DFT results

At the r²SCAN+rVV10 level, trigonal Ce$_{3}$Br$_{7}$Cl in P3m1 shows an E above hull of 99 meV atom⁻¹, a crystal binding energy relative to isolated atoms of 4.36 eV per atom, a DOS(E$_{F}$) of 1.16 per eV per atom, a γ$_{bare}$ of 30.1 mJ/(mol K²) and a density ρ of 4.10 g/cm^3.

According to DFT-r2SCAN, rhombohedral AlZn$_{16}$Y$_{2}$ in R3m has an E above hull of 0.0 meV atom⁻¹, a crystal binding energy relative to isolated atoms of 2.15 eV per atom, a DOS(E$_{F}$) of 0.18 per eV per atom, a γ$_{bare}$ of 8.0 mJ/(mol K²) and a density ρ of 7.05 g/cm^3.

At the DFT-r2SCAN level, orthorhombic Ga$_{9}$Co$_{4}$La$_{11}$ in Cmmm shows an E above hull of 92 meV atom⁻¹, a crystal binding energy relative to isolated atoms of 4.09 eV per atom, a DOS(E$_{F}$) of 0.66 per eV per atom, a γ$_{bare}$ of 37.4 mJ/(mol K²) and a density ρ of 6.88 g/cm^3.

According to DFT-r2SCAN, monoclinic Al$_{2}$Pd$_{8}$Ti in C2/m has an E above hull of 62 meV atom⁻¹, a crystal binding energy relative to isolated atoms of 4.71 eV per atom, a DOS(E$_{F}$) of 0.49 per eV per atom, a γ$_{bare}$ of 12.6 mJ/(mol K²) and a density ρ of 9.81 g/cm^3.

At the DFT-r2SCAN level, monoclinic IrMo$_{3}$Ta$_{6}$ in P2$_{1}$/m shows an E above hull of 47 meV atom⁻¹, a crystal binding energy relative to isolated atoms of 7.47 eV per atom, a DOS(E$_{F}$) of 0.51 per eV per atom, a γ$_{bare}$ of 12.0 mJ/(mol K²), a density ρ of 15.53 g/cm^3 and a heat of formation with spin-orbit effects included of -0.302 eV per atom.

According to r²SCAN+rVV10, orthorhombic Bi$_{2}$ZnCaNa$_{2}$ in Pmc2$_{1}$ has an E above hull of 0.0 meV atom⁻¹, a crystal binding energy relative to isolated atoms of 2.47 eV per atom, a DOS(E$_{F}$) of 0.003 per eV per atom, a γ$_{bare}$ of 0.036 mJ/(mol K²), a density ρ of 5.74 g/cm^3 and a heat of formation with spin-orbit effects included of -0.576 eV per atom.

According to DFT-r2SCAN, SrCa11 in P6/mmm has an E above hull of 31 meV atom⁻¹, a crystal binding energy relative to isolated atoms of 2.03 eV per atom, a DOS(E$_{F}$) of 0.92 per eV per atom, a γ$_{bare}$ of 25.9 mJ/(mol K²) and a density ρ of 1.64 g/cm^3.

According to DFT-r2SCAN, LuRh3 in Pm-3m has an E above hull of 14 meV atom⁻¹, a crystal binding energy relative to isolated atoms of 5.74 eV per atom, a DOS(E$_{F}$) of 0.91 per eV per atom, a γ$_{bare}$ of 8.52 mJ/(mol K²) and a density ρ of 12.81 g/cm^3.